Computed values

With optB88-vdW, we obtain for ordered Nb0.5Ta0.5W2 (space group Cmmm, No. 65) a unit cell volume (12 atoms) of 199.8 Å³.
With r²SCAN+SOC, we obtain for CuRhIrTi (space group F-43m, No. 216) a volume of the unit cell (16 atoms) of 218.9 Å³ and a volume per atom of 13.68 Å³.
Calculations on PtPdGe (space group P3m1, No. 156) with SevenNet-l3i5 (machine-learned potential) (remark: doubtful: it relaxed to a cell whose proportions differ from the given one's by over 8%) yield a volume of the conventional unit cell of 96.14 Å³, a number of formula units Z of 2 and a volume per atom of 16.02 Å³.
With DFT-HSE06, we obtain for BaSrLa2F10 (space group C2) a unit cell volume (28 atoms) of 449.1 Å³.
With SevenNet-l3i5 (machine-learned potential), we obtain for ordered Sn0.25Si0.75O2 (space group Cmmm, No. 65) a unit cell volume (24 atoms) of 217.4 Å³.
With DFT-r2SCAN, we obtain for Pd4ZrV2Ge2Si2 (space group Immm, No. 71) (remark: doubtful) a unit-cell volume (Z = 2) of 340.2 Å³.
With DFT-r2SCAN, we obtain for Pb6CdTeO10 (space group C2221) a cell volume (72 atoms) of 1225 Å³ and a volume per atom of 17.02 Å³.
Calculations on ZrIr2Sn2Sb (space group P3m1) with DFT-r2SCAN yield a unit-cell volume (Z = 3) of 384.1 Å³.
Calculations on TaNaCs2S4 (space group Fddd, No. 70) with DFT-r2SCAN yield a volume of the conventional unit cell of 2307 Å³ and a number of atoms in the cell of 64.
With DFT-r2SCAN, we obtain for Al3Ga8 (space group C2/m, No. 12) a cell volume V of 376.0 Å³ and a number of atoms in the cell of 22.
With DFT-r2SCAN, we obtain for Ga33O47 (space group Pm, No. 6) a cell volume of 871.2 Å³ and a number of formula units Z of 1.
Calculations on WHf2N (space group Immm, No. 71) with DFT (LDA) yield a unit cell volume (8 atoms) of 121.8 Å³.